Calculated properties

| compound | symmetry | functional | elastic Debye temperature θ_D [K] |
|---|---|---|---|
| GaAl3PN3 | Pm | PET-OMAD-S (machine-learned potential) | 645.4 |
| RhNiZn2 | P4/mmm | GGA-PBEsol | 407.2 |
| Y3CuSe6 | P-1 | GGA-PBEsol | 226.9 |
| CrCu3Te4 | P-43m | GGA-PBEsol | 179.1 |
| SrNi2Ge | R-3m | GGA-PBEsol | 301.7 |
| TaMoIrRh | Pmmm | rev-vdW-DF2 | 390.8 |
| Te2O2I7F | P1 | rVV10 | 95.55 |
| TlGa4AlP6 | P3m1 | HISS | 415.5 |
| RbKTe5 | Cm | N12 | 118.2 |
| Ga3BNSb3 | Amm2 | r²SCAN | 325.1 |
| MoPt3 | P63/mmc | MACE-MPA-0 (machine-learned potential) | 325.4 |
| Li2CdSiTe4 | I-42m | DFT-LDA | 163.2 |